crystal; space group; theory; unit cell volume (hexagonal axes) [Å³]; number of formula units Z; volume per atom [Å³]
rhombohedral Zn2SeTe; R3m; PET-OMat-S (machine-learned potential); 637.5; 6; 26.56